Simulation summary

At the r2SCAN level, FePd5Au2 (I4/mmm) shows an average Bader volume of Fe of 11.1 Å³, an average Bader volume of Pd of 15.3 Å³ and an average Bader volume of Au of 17.6 Å³.

At the r2SCAN level, Rb2AgInF6 (Fm-3m) shows a DOS effective mass m_d* of the conduction band of 0.47 m_0, an effective density of states in the conduction band at room temperature of 8.1e+18 cm^-3, an E_CB2 − E_CB1 of 4.17 eV, an effective mass of a hole (m*_h) of 2.6 m_0, an effective hole mass for density of states calculations of 12 m_0 and an effective density of states in the valence band at room temperature of 9.9e+20 cm^-3.

At the r2SCAN level, Ag3F4 (P6_3/m) shows a ρλ product along the least favorable axis of 646 ×10⁻¹⁶ Ω m² and a charge-current spin polarization P_j of -100 %.

At the WC level, SrCu2O3 (Cmmm) shows a near-Fermi-level density of states (DOS, window half-width ≈ 0.2 eV) of 0.311 states/eV per atom.

At the r²SCAN+U level, Ca2Ni9O13 (C2/m) shows a calculated band gap E_g of 0.00 eV.

According to r2SCAN, AlMoSbO6 (P-31c) has a 5p-projected electron count per Sb site in the occupied bands of 1.1, a mean energy of the filled antimony 5p states measured from the valence band edge of -6.68 eV, a 2p-projected electron count per O site in the occupied bands of 5.0 and a mean energy of the filled oxygen 2p states measured from the valence band edge of -4.67 eV.

According to r2SCAN, Rb2TcCl2F4 (C2/m) has a calculated band gap E_g of 2.31 eV.

According to r²SCAN+rVV10, TlInBrCl (R3m) has an effective hole mass parallel to the ab plane of 0.59 m_0 and a m_h* (∥ c) of 0.24 m_0.

At the r²SCAN with HSE06 band edges level, Ce incorporated on the Ca sublattice in CaAlSiO4F (C2/c) shows an ε(+2/+1) − E_v of 1.93 eV, an E_c − ε(+2/+1) of 5.34 eV, an ε(+1/0) − E_v of 6.56 eV, an E_c − ε(+1/0) of 0.71 eV, an ε(0/-1) − E_v of 6.98 eV and an E_c − ε(0/-1) of 0.29 eV.

According to HSE06, CoSi26C27 (F-43m) has a calculated band gap E_g of 0.00 eV.

According to PBEsol, Rb5RhTeO2 (P4/mmm) (on the lattice of Rb5RhSeO2) has a net magnetic moment μ of 0.22 μB/atom.

According to r2SCAN, Sr2MgPd2Al (Ibam) has a Pd–Al nearest-neighbor distance of 2.56 angstrom, a Mg–Pd nearest-neighbor distance of 2.72 angstrom and a Sr–Pd nearest-neighbor distance of 3.18 angstrom.